Calculated properties

At the r2SCAN meta-GGA level, the potassium mercury fluoride KHgF3 in #221 shows a crystallographic density D_x of 5.34 g cm⁻³, a decomposition energy (negative if stable) of 52 meV per atom and a cohesive energy E_c of 2.91 eV atom⁻¹.

According to r2SCAN meta-GGA, the titanium tungsten oxide TiWO4 in #14 has a crystallographic density D_x of 7.49 g cm⁻³, a decomposition energy (negative if stable) of 88 meV per atom, a cohesive energy E_c of 6.63 eV atom⁻¹ and a total DOS at the Fermi energy of 0.13 per eV per atom.

At the DFT (PBEsol) level, the cobalt scandium silicide Co2ScSi2 in #139 shows a crystallographic density D_x of 5.486 g cm⁻³, a ⟨d_NN⟩ of 2.352 Å, an a of 3.730 Å, a c-axis lattice parameter of 9.528 Å and an average distance from the Sc site to its 16 nearest neighbors of 2.958 Å.

At the r2SCAN meta-GGA level, Th2SiGeTe2 in #123 ((1+1) SL) shows a crystallographic density D_x of 8.361 g cm⁻³, a ⟨d_NN⟩ of 3.085 Å, an a of 4.192 Å, a c-axis lattice parameter of 18.54 Å, an average distance from Si to its 8 nearest neighbors of 3.013 Å and an average distance from Ge to its 8 nearest neighbors of 3.027 Å.

At the r2SCAN+rVV10 level, the sodium iron oxide NaFe2O3 in #164 shows a crystallographic density D_x of 4.94 g cm⁻³, a decomposition energy (negative if stable) of 56 meV per atom, a cohesive energy E_c of 4.89 eV atom⁻¹ and a total DOS at the Fermi energy of 0.34 per eV per atom.

At the r2SCAN meta-GGA level, the actinium vanadium rhenium oxide Ac2VReO6 in #225 shows a crystallographic density D_x of 10.07 g cm⁻³, a decomposition energy (negative if stable) of 192 meV per atom and a cohesive energy E_c of 6.48 eV atom⁻¹.

At the r2SCAN+rVV10 level, the thallium bismuth telluride TlBiTe2 in #194 shows a crystallographic density D_x of 7.95 g cm⁻³, a decomposition energy (negative if stable) of 10 meV per atom and a cohesive energy E_c of 2.81 eV atom⁻¹. When TlBiTe2 (R-3m) is measured, the density is 8.06 g/cm³.

At the DFT (PBE) level, the gadolinium protactinium oxide GdPaO4 in #141 shows a crystallographic density D_x of 9.40 g cm⁻³, a decomposition energy (negative if stable) of -141 meV per atom and a cohesive energy E_c of 7.52 eV atom⁻¹.